With r²SCAN, we obtain for Pd5As [C2/m] an elastic stiffness constant C11 of 240 GPa, an elastic stiffness constant C12 of 139 GPa, an elastic stiffness constant C13 of 125 GPa, an elastic stiffness constant C22 of 218 GPa, an elastic stiffness constant C23 of 142 GPa and an elastic stiffness constant C33 of 226 GPa.

Calculations on tetragonal Sb2O9S2 [P41212] with r²SCAN yield a mean force-constant self-term for Sb of 248 N/m, a mean force-constant self-term for S of 1186 N/m and a mean force-constant self-term for O of 331 N/m.

With r2SCAN+U, we obtain for monoclinic CoYF5 [C2/c] an atomic volume of 14.7 A^3/atom.

With r2SCAN+SOC, we obtain for monoclinic Sn2SrI6 [C2/m] a r²SCAN bandgap including SOC of 2.33 eV.